Computed values

Formula  Symmetry  Functional  Calculated bandgap energy [eV]
CaEuCl₄  Cmmm, No. 65  HSE06  3.58
ZnGeI₂Br₄  C2/c, No. 15  r²SCAN  2.90
Lu₂NbVO₈  I-4m2, No. 119  r²SCAN  3.71
Zr4S2TeSe5  P1  GW (G0W0 from HSE06)  0.88